Calculated properties

| Compound | Space group | Theory | Shear modulus of elasticity [GPa] | Young's modulus (Y) [GPa] | Lateral contraction ratio ν | Crystal density [g/cc] | Bulk modulus B [GPa] | A^U |
|---|---|---|---|---|---|---|---|---|
| C₇H₁₀Al₃FNO₁₂P₃ | P1̄ | r²SCAN+rVV10 | 22.8 | 59.7 | 0.31 | 2.13 | 49.1 | 0.68 |